Formula, Space group, System, Method, Result, measured
I, Immm, no spin, r2SCAN+D4, density ρ 5.04 g/cm³; density of states at the Fermi level 0.495 per eV per atom, "I2 (orthorhombic, Cmce): density 4.93 g/cm³ (293 K)"
ScRu3Sn2, P-3m1, -, r2SCAN meta-GGA, density ρ 9.99 g/cm³; decomposition energy (negative if stable) -38 meV atom⁻¹; cohesion energy 5.38 eV/atom; density of states at the Fermi level 0.29 per eV per atom, -
BiInS3, Pnma, -, r2SCAN meta-GGA, density ρ 5.69 g/cm³; decomposition energy (negative if stable) -6 meV atom⁻¹; cohesion energy 3.31 eV/atom, -
NbFe4Al5, P4/nmm, -, r2SCAN meta-GGA, density ρ 5.98 g/cm³; decomposition energy (negative if stable) 86 meV atom⁻¹; cohesion energy 4.55 eV/atom, -
thallium(I) metaborate, R32, -, r2SCAN meta-GGA, density ρ 5.77 g/cm³; decomposition energy (negative if stable) 79 meV atom⁻¹; cohesion energy 5.38 eV/atom, -
Na3Nb3O6(BO3)2, Pc, -, r2SCAN meta-GGA, density ρ 3.94 g/cm³; decomposition energy (negative if stable) 21 meV atom⁻¹; cohesion energy 6.14 eV/atom, -
Mg2Pd5Zn3, Pmmm, -, GGA-PBEsol, density ρ 8.98 g/cm³; density of states at the Fermi level 0.22 per eV per atom, -
Cs2PbMgBr6, Fm-3m, -, r2SCAN+rVV10, density ρ 4.61 g/cm³; cohesion energy 3.21 eV/atom, -
Fr5Cu4O7(O2), P1, -, r2SCAN meta-GGA, density ρ 5.81 g/cm³; decomposition energy (negative if stable) 107 meV atom⁻¹; density of states at the Fermi level 0.25 per eV per atom, -
Cs3PdH5, P4/mbm, -, r2SCAN meta-GGA, density ρ 4.04 g/cm³; decomposition energy (negative if stable) -2 meV atom⁻¹; cohesion energy 2.31 eV/atom, -
NiVO3, P-1, -, r2SCAN meta-GGA, density ρ 5.40 g/cm³, -
TaNi3Al2, P-3m1, -, r2SCAN meta-GGA, density ρ 8.94 g/cm³; decomposition energy (negative if stable) 42 meV atom⁻¹; cohesion energy 5.35 eV/atom; density of states at the Fermi level 0.40 per eV per atom, -